First-principles data

hexagonal WN in P6₃/mmc by r²SCAN => unit cell volume 81.07 Å³, number of atoms in the cell 8, volume per atom 10.13 Å³
monoclinic Au₄Cu₂Li₃ in C2/m by PET-OMat-S (machine-learned potential) => unit cell volume 271.7 Å³, number of atoms in the cell 18
trigonal YAgSe₂ in P3m1 by GGA-PBEsol => unit cell volume (Z = 1) 100.9 Å³
trigonal Ba₃P in P-31m by r2SCAN+rVV10 => unit cell volume (8 atoms) 428.7 Å³
orthorhombic BiCdO₂Br in Cmcm by vdW-DF3-opt2 => unit cell volume 384.8 Å³, number of atoms in the cell 20, volume per atom 19.24 Å³
tetragonal Nb₆WPt in I4/mmm by HSE => unit cell volume 274.5 Å³, number of formula units Z 2
orthorhombic Hf₂GeO₆ in Immm by GGA-PBE => unit cell volume (Z = 2) 188.2 Å³, volume per atom 10.46 Å³
tetragonal Lu₄NbV₃Si₄ in I-42m by SevenNet-l3i5 (machine-learned potential) => unit cell volume (Z = 2) 451.3 Å³
Zn4SeSTe2 in Ama2 by PET-OMat-S (machine-learned potential) => unit cell volume 816.9 Å³, number of formula units Z 4
orthorhombic Ba₂CoSbO₆ in Amm2 by r2SCAN+U => unit cell volume (80 atoms) 1084 Å³, volume per atom 13.55 Å³
trigonal HgAsP in P3m1 by GGA-PBEsol => unit cell volume (3 atoms) 71.51 Å³, volume per atom 23.84 Å³
BeClF in I-4 by r2SCAN0 => unit cell volume (24 atoms) 421.2 Å³, volume per atom 17.55 Å³